Within r2SCAN+rVV10, Eu3InP3 [Pnma] is found to have a plasma frequency ω_p of 0.62 eV, a square root of the mean-square Fermi velocity of 1.42 ×10⁵ m/s, a ρ_0λ product of 221 ×10⁻¹⁶ Ω m², a smallest intraband plasma frequency of 0.42 eV, a highest plasma frequency ω_p in any direction of 0.89 eV and a resistivity scaling figure of merit ρλ for the best axis of 121 ×10⁻¹⁶ Ω m².

Within r²SCAN, Sr2YCu2NbO8 [P4/mmm] is found to have a net magnetization of 0.00 μ_B/atom.

W2(PO4)3 [P21/c] was studied in r2SCAN+U, where its enthalpy of formation equals -2.33 eV/atom.

Cu2B2S3Se [C2] was studied in GGA-PBEsol, where its lowest Γ-point phonon frequency excluding acoustic modes (imaginary reported as negative) equals 86.13 cm^-1, its mean clamped-ion dielectric constant equals 9.041 and its isotropically averaged refractive index n(λ → ∞) equals 3.007.

SnGe4O9 [C2] was studied in r²SCAN (remark: elastically unstable), where its second-order elastic constant C11 equals 158 GPa, its second-order elastic constant C12 equals 55.2 GPa, its second-order elastic constant C13 equals 86.0 GPa, its second-order elastic constant C22 equals 137 GPa, its second-order elastic constant C23 equals 73.6 GPa and its second-order elastic constant C33 equals 237 GPa.

Within HSE03, InAlPAs [R3m] is found to have a calculated electronic band gap of 1.87 eV.

CuAu2Te4 [C2/m] was studied in r²SCAN, where its ε_2 at 3 eV excluding the intraband (Drude) term equals 11 and its ε_2 at 5 eV excluding the intraband (Drude) term equals 4.8.

BaLaSb2Te6 [P21/c] was studied in HSE, where its calculated electronic band gap equals 0.42 eV.